Compound  Space group  Functional  Density of states at the Fermi energy [per eV per atom]
Ca4MgGa  No. 15  DFT (r2SCAN)  1.00
ScCoGa3  No. 221  DFT (r2SCAN)  0.37
ordered In0.6Ga0.4  No. 127  DFT (r2SCAN)  0.42
La4Pd2In5  No. 10  DFT (r2SCAN)  0.65
Ti4Ni3Rh  No. 166  DFT (r2SCAN)  1.07
Na2Ag3Cl8  No. 12  r2SCAN+rVV10  0.47
ScAuSi  No. 187  DFT (r2SCAN)  0.12
ordered Mg1.5Zn3.5Cu  No. 166  DFT (r2SCAN)  0.19
TmZn3  No. 62  DFT (r2SCAN)  0.39
Co3Zn5  No. 69  DFT (r2SCAN)  0.43
Mg6In5Sn  No. 65  DFT (r2SCAN)  0.33
MgPd7As2  I4/mmm  DFT (r2SCAN)  0.30
Mg2HfPt9  No. 123  DFT (r2SCAN)  0.73
BaNiN  No. 62  DFT (r2SCAN)  0.12
Ba2Sr3Zn7  P-62m  DFT (r2SCAN)  0.69
Y3GaC  No. 221  DFT (r2SCAN)  0.071